Al8Fe4Zr (C2/m, No. 12), neutral V_Al center (12-fold site), simulation box of 26 atoms by r²SCAN => average outward relaxation of the first-neighbor shell around the defect -0.051 Å, greatest distance moved by any host atom 0.225 Å
Ir6Nb7 (R-3m, No. 166), neutral V_Nb center (8-fold site), simulation box of 52 atoms by r²SCAN => average outward relaxation of the first-neighbor shell around the defect -0.080 Å, greatest distance moved by any host atom 0.583 Å
Mo3N5TaW (P3m1, No. 156), neutral V_Ta center, simulation box of 40 atoms by r²SCAN => average outward relaxation of the first-neighbor shell around the defect 0.062 Å, greatest distance moved by any host atom 0.127 Å
Co2MnTa (Fm-3m, No. 225), neutral V_Ta center, simulation box of 32 atoms by r²SCAN => average outward relaxation of the first-neighbor shell around the defect 0.027 Å, greatest distance moved by any host atom 0.063 Å
La4Ni3Sb8 (Fmm2, No. 42), neutral V_Ni center (site 1 of 2), simulation box of 30 atoms by r²SCAN => average outward relaxation of the first-neighbor shell around the defect -0.021 Å, greatest distance moved by any host atom 0.059 Å
FeCoNiAl (F-43m), neutral Al-on-Fe antisite, 32-atom cell by r²SCAN => average outward relaxation of the first-neighbor shell around the defect 0.016 Å, greatest distance moved by any host atom 0.023 Å
CaGa2O4 (Fd-3m), neutral Ca vacancy, 28-atom cell by r²SCAN => average outward relaxation of the first-neighbor shell around the defect 0.043 Å, greatest distance moved by any host atom 0.111 Å
MoN3Ta2 (Pmc21, No. 26), neutral V_N center (next to 5 Ta), simulation box of 24 atoms by r²SCAN => average outward relaxation of the first-neighbor shell around the defect -0.034 Å, greatest distance moved by any host atom 0.179 Å
GeSiC3 (Cm), neutral C vacancy (next to 3 C), 50-atom cell by r²SCAN => average outward relaxation of the first-neighbor shell around the defect 0.309 Å, greatest distance moved by any host atom 0.444 Å
AuIn5Sc (P4/mmm, No. 123), neutral Sc_In center (12-fold site), simulation box of 28 atoms by r²SCAN => average outward relaxation of the first-neighbor shell around the defect -0.034 Å, greatest distance moved by any host atom 0.189 Å
AgLaNiSi2 (P4/nmm, No. 129), neutral V_Ni center, simulation box of 30 atoms by r²SCAN => average outward relaxation of the first-neighbor shell around the defect 0.199 Å, greatest distance moved by any host atom 0.245 Å
As2BaLi2 (I4/mmm, No. 139), neutral V_Li center, simulation box of 45 atoms by r²SCAN => average outward relaxation of the first-neighbor shell around the defect 0.056 Å, greatest distance moved by any host atom 0.169 Å